Calculated properties

At the CCSD(T) embedded in RPA+ level, Ge migration by the interstitial mechanism in ZrO2 (monoclinic, charge +4) (remark: this method missed its lab check) shows an Em in the (1 0 0) plane of 2.78 eV.

At the r²SCAN level, Au diffusing interstitially in rhombohedral lithium metatantalate (+3 charge state) shows a migration barrier for 3D percolation of 1.84 eV.

At the r²SCAN level, Mo migration by the interstitial mechanism in SiC (3C, charge 0) (remark: this method missed its lab check) shows a migration energy Em for 3D transport of 2.35 eV.

At the r²SCAN level, vanadium diffusing interstitially in aluminium nitride (+2 charge state, unpaired electrons: 3) (remark: r2SCAN's barrier changed by +0.47 eV from the smaller supercell to the larger, so it may not be converged in the cell's size) shows an Em in the (0 0 1) plane of 2.60 eV and an upper-bound estimate of the three-dimensional migration energy barrier of 2.89 eV.